CdBi4O9 (P2/c) by r²SCAN => rigidity modulus 38 GPa, E 100 GPa
CdBiS2Cl (Pnma) by r²SCAN => rigidity modulus 19.5 GPa, E 50.6 GPa, Poisson's ratio ν 0.30, density ρ 5.78 g/cm3, bulk modulus B 41.0 GPa, universal elastic anisotropy (AU) 0.37
Al3FeMn2 (C2/m) by r²SCAN => rigidity modulus 66 GPa, E 166 GPa
Ga2InBa2As4 (C2/m) by r2SCAN+rVV10 => rigidity modulus 21.8 GPa, E 56.9 GPa, Poisson's ratio ν 0.30, density ρ 5.82 g/cm3, bulk modulus B 48.1 GPa, universal elastic anisotropy (AU) 0.73
Sr2P6O17 (P21) by r²SCAN => rigidity modulus 27.0 GPa, E 62.7 GPa, Poisson's ratio ν 0.16, density ρ 3.16 g/cm3, bulk modulus B 30.4 GPa, universal elastic anisotropy (AU) 0.41
La3Sc2Ga3O12 garnet by r²SCAN => rigidity modulus 74.7 GPa, E 193 GPa, Poisson's ratio ν 0.29, density ρ 5.67 g/cm3, bulk modulus B 152 GPa, universal elastic anisotropy (AU) 0.03
RbMoO3(IO3) (Pna21) by r²SCAN => rigidity modulus 18.9 GPa, E 48.2 GPa, Poisson's ratio ν 0.27, density ρ 4.55 g/cm3, bulk modulus B 34.3 GPa, universal elastic anisotropy (AU) 0.80
Cr2MgB6 (Immm) by r²SCAN => rigidity modulus 135 GPa, E 321 GPa
low-temperature Ag7PS6 argyrodite by r²SCAN => rigidity modulus 14.0 GPa, E 38.2 GPa, Poisson's ratio ν 0.37, density ρ 5.72 g/cm3, bulk modulus B 49.1 GPa, universal elastic anisotropy (AU) 0.09
GaPtLi4O6 (C2) by r²SCAN => rigidity modulus 66.0 GPa, E 166 GPa, Poisson's ratio ν 0.26, density ρ 6.04 g/cm3, bulk modulus B 112 GPa, universal elastic anisotropy (AU) 0.59
BaSCl (Immm) by r2SCAN+rVV10 => rigidity modulus 7 GPa, E 19 GPa
Rh4Ru7Li (P-6m2) by r²SCAN => rigidity modulus 117 GPa, E 302 GPa
GaVNbC (P-3m1) by r²SCAN => rigidity modulus 107 GPa, E 269 GPa, Poisson's ratio ν 0.25, density ρ 7.10 g/cm3, bulk modulus B 180 GPa, universal elastic anisotropy (AU) 0.72
Ni5SiBi (P4/mmm) by r²SCAN => rigidity modulus 56.9 GPa, E 154 GPa, Poisson's ratio ν 0.35, density ρ 9.74 g/cm3, bulk modulus B 170 GPa, universal elastic anisotropy (AU) 0.06
ZnBa2Si2O7 (C2/c) by r²SCAN => rigidity modulus 36 GPa, E 95 GPa
Cs2Ge2S5 (C2/c) by r2SCAN+rVV10 => rigidity modulus 6.7 GPa, E 17.5 GPa, Poisson's ratio ν 0.31, density ρ 3.39 g/cm3, bulk modulus B 14.8 GPa, universal elastic anisotropy (AU) 0.59
Zn5Cu5Sr2 (Pmmm) by r²SCAN => rigidity modulus 33.6 GPa, E 88.2 GPa, Poisson's ratio ν 0.31, density ρ 6.70 g/cm3, bulk modulus B 76.6 GPa, universal elastic anisotropy (AU) 0.22
SnNi2BiO6 (R3) by r2SCAN+U => rigidity modulus 72.7 GPa, E 189 GPa, Poisson's ratio ν 0.30, density ρ 7.67 g/cm3, bulk modulus B 157 GPa, universal elastic anisotropy (AU) 0.15
AgSrP3O9 (P-1) by r²SCAN => rigidity modulus 24.3 GPa, E 64.2 GPa, Poisson's ratio ν 0.32, density ρ 3.81 g/cm3, bulk modulus B 54.9 GPa, universal elastic anisotropy (AU) 1.3
Sc8C3NSe3 (R-3m) by r²SCAN => rigidity modulus 82.7 GPa, E 200 GPa, Poisson's ratio ν 0.21, density ρ 4.30 g/cm3, bulk modulus B 116 GPa, universal elastic anisotropy (AU) 0.11
holmium (R-3m) by r²SCAN => rigidity modulus 29.5 GPa, E 71.9 GPa, Poisson's ratio ν 0.22, density ρ 8.73 g/cm3, bulk modulus B 42.8 GPa, universal elastic anisotropy (AU) 0.21 [observed: Ho (P63/mmc): Young's modulus = 67.1 GPa (293 K), Poisson's ratio = 0.255 (derived from other measured elastic data), bulk modulus = 40 GPa; Ho (hcp, P63/mmc): shear modulus = 26.7 GPa; Ho (hexagonal, P63/mmc): density = 8.803 g/cm³]
BaGeF6 (R-3m) by r2SCAN+U => rigidity modulus 28 GPa, E 72 GPa
Ir9FeHf2 (P4/mmm) by r²SCAN => rigidity modulus 161 GPa, E 410 GPa, Poisson's ratio ν 0.27, density ρ 20 g/cm3, bulk modulus B 302 GPa, universal elastic anisotropy (AU) 0.59
ScBa2O4 (I4/mmm) by r²SCAN => rigidity modulus 45 GPa, E 117 GPa
AlGdSrO4 (Cmcm) by r²SCAN => rigidity modulus 94 GPa, E 237 GPa
NaW2O5(AsO4) (P212121) by r²SCAN => rigidity modulus 36.0 GPa, E 86.9 GPa, Poisson's ratio ν 0.21, density ρ 5.71 g/cm3, bulk modulus B 48.4 GPa, universal elastic anisotropy (AU) 2.1
Al2Pt3Ti (Pmmm) by r²SCAN => rigidity modulus 80.7 GPa, E 214 GPa, Poisson's ratio ν 0.33, density ρ 12.8 g/cm3, bulk modulus B 203 GPa, universal elastic anisotropy (AU) 0.60